First-principles data

Formula	Space group	Functional	Energy above the convex hull [meV/atom]	Cohesive energy [eV/atom]	DOS at the Fermi level [per eV per atom]	Band-structure Sommerfeld coefficient γ$_{band}$ [mJ/(mol K²)]	Crystallographic density D$_{x}$ [g cm⁻³]
Ca2ZnGa	P4/mmm	DFT-r2SCAN	36	2.49	0.44	4.12	3.68